Simulation summary

Crystal	Space group	Case	Theory	Remark	Result
tetragonal Y₃Co₂Ni	P4/mmm, #123	-	r2SCAN	-	plasma frequency 4.40 eV; rms Fermi velocity 5.83 ×10⁵ m/s; resistivity times mean free path 15.8 ×10⁻¹⁶ Ω m²; lowest plasma frequency 4.23 eV; highest plasma frequency 4.49 eV; resistivity times mean free path along best axis 14.6 ×10⁻¹⁶ Ω m²
tetragonal Sc₄ZrRh₅	P4/mmm, #123	-	r2SCAN	-	shear modulus 41.9 GPa; Young's modulus 115 GPa; Poisson ratio 0.37; density 7.76 g/cm³; hydrostatic bulk modulus 146 GPa; universal anisotropy index 0.88
K2TeBr4I2	C2/m	-2% biaxial strain in the (010) plane	HSE06	-	electron effective mass 0.59 electron masses
tetragonal Tl₂CdSnTe₄(100) surface	I4̄2m, #121	terminated by 2 Te over Tl₂CdSn, from the bulk band edges	HSE06	-	surface electron affinity 4.65 eV
orthorhombic Ca₃Mg₄Si₄	Immm, #71	-	r2SCAN	-	formation energy -0.43 eV per atom
BeNiGe2O6	C2/c	-	r²SCAN+U shifted to the HSE06 gap	-	refractive index at long wavelengths 1.79; electronic permittivity 3.20; refractive index at 589 nm 1.81; birefringence at long wavelengths 0.029; birefringence at 589 nm 0.030; Abbe number 47
orthorhombic lithium ozonide(100) surface	Imm2, #44	film 8.2 angstroms in thickness	MS1	-	work function 5.36 eV
orthorhombic BaAg₂HfSe₄	I222, #23	-	r²SCAN+rVV10	-	hole mass (along c) 0.28 m_e; hole mass (along b) 0.39 m_e; hole mass (along a) 0.44 m_e
hexagonal Ti₇P₃	P6₃mc, #186	at the lattice parameters of Sc₇P₃	HSEsol	-	density of states within about 0.4 eV of the Fermi level 0.868 states/eV per atom
hexagonal MnRhAs	P6̄2m, #189	-	r2SCAN	-	mean linear thermal expansion (100 K) 9.6 ppm/K; mean linear thermal expansion (200 K) 12.8 ppm/K; mean linear thermal expansion (300 K) 13.6 ppm/K; mean linear thermal expansion (400 K) 13.9 ppm/K; mean linear thermal expansion (500 K) 14.1 ppm/K; mean linear thermal expansion (700 K) 14.3 ppm/K
Y₂ZnSe₄ spinel	-	-	r²SCAN+rVV10	-	shear modulus 25.6 GPa; Young's modulus 67.7 GPa; Poisson ratio 0.32; density 5.00 g/cm³; hydrostatic bulk modulus 63.4 GPa; universal anisotropy index 0.22
inverse perovskite Ca₃SnO	-	-	rev-vdW-DF2	doubtful	lowest optical phonon at the zone centre (negative if imaginary) 115.3 cm⁻¹